Compound  Symmetry  System  Functional  Result
MgIr4B4  P42/nmc  -  r2SCAN  reflectance dip wavelength 740 nm; dip reflectance 46 %
AlGa4Ir  #140  (001)-plane biaxial strain: -1.2%  PBEsol  DOS near EF (about ±0.4 eV) 0.376 states/eV per atom; strain-induced change in total energy 2.342 meV atom⁻¹; average of the two in-plane principal stresses (tension taken as positive) -2.006 GPa
CsF6Sb  #148  molybdenum replacing antimony (MoSb), in the growth regime where the defect forms most readily  r2SCAN with HSE06 band edges  formation energy E_f of the defect with charge +1 for a Fermi level at the top of the valence band -3.95 eV; formation energy E_f of the defect with charge 0 for a Fermi level at the top of the valence band 0.23 eV; formation energy E_f of the defect with charge -1 for a Fermi level at the top of the valence band 6.94 eV
F8In2Si  #12  -  r2SCAN+rVV10  V/N 14 Å3/atom